Computed values

Compound & Space group & Functional & Result \\
\hline
NH$_{4}$Cl & P4/nmm & rev-vdW-DF2 & unit cell volume (Z = 2) 116.2 Å³; volume per atom 9.680 Å³ \\
ordered Ca$_{2}$IrRhAl$_{0.5}$Ga$_{0.5}$ & C2 & HSE12s & unit cell volume 407.0 Å³; number of atoms in the cell 20 \\
NaTcO$_{3}$ & P2$_{1}$/m & r2SCAN & unit cell volume 216.4 Å³; number of formula units Z 4 \\
Au$_{2}$Ag$_{8}$InSn & Cm & r2SCAN & unit cell volume 438.5 Å³; number of atoms in the cell 24; volume per atom 18.27 Å³ \\